First-principles data

Ba3Zn5In2O11 (F-43m), In_Zn + Zn_In antisite pair, charge: 0 by r2SCAN meta-GGA -> ΔE for site exchange of a nearby atom pair 1.57 eV
MgCdSi2P4 (I-4), Cd_Mg + Mg_Cd antisite pair, charge: 0 by r2SCAN meta-GGA -> ΔE for site exchange of a nearby atom pair 0.03 eV
FeSi-type RuGe, Ge_Ru + Ru_Ge antisite pair, charge: 0 by r2SCAN meta-GGA -> ΔE for site exchange of a nearby atom pair 2.65 eV
Sr4Zn3F14 (P-62m), Sr_Zn + Zn_Sr antisite pair, charge: 0 by r2SCAN meta-GGA (remark: Another defect let the crystal relax to a form that is 2 meV per atom lower, so the crystal is unstable at 0 K, and these numbers are for the undistorted form) -> ΔE for site exchange of a nearby atom pair 1.91 eV